Calculated properties

tetragonal BiLaTe (No. 129) | r2SCAN meta-GGA | conventional cell volume (Z = 2) 198.3 Å³
Y4SiS3 (I4/mmm) | r2SCAN meta-GGA | unit cell volume 355.0 Å³ | number of formula units Z 2 | volume per atom 22.19 Å³